Computed values

| crystal | space group | method | net spin moment [μ_B/atom] |
|---|---|---|---|
| orthorhombic BaAg5Al7 | Imm2 | r2SCAN | 0.0 |
| monoclinic Hf2VS2Se4 | Cm | rev-vdW-DF2 | 0.1 |